Computed values

1. MnInAlS4 [Pnma]: r2SCAN magnetic moment 0.00 μB per formula unit
2. orthorhombic Cu<sub>4</sub>VO<sub>4</sub> [Pban]: r2SCAN+U magnetic moment 0.00 μB per formula unit
3. rhombohedral LiNi<sub>2</sub>IO<sub>6</sub> [R3]: PBEsol+SOC magnetic moment 0.00 μB per formula unit
4. triclinic LiMnCl<sub>3</sub> [P-1]: r2SCAN magnetic moment 2.5 μB per formula unit